Computed values

HSEsol gives MgZnGe2P4 (space group I-4) a net magnetic moment of 0.00 μB per formula unit.
r2SCAN meta-GGA predicts that Fe3RuSi4 (space group R3) has a total magnetic moment per formula unit of 4.10 μB.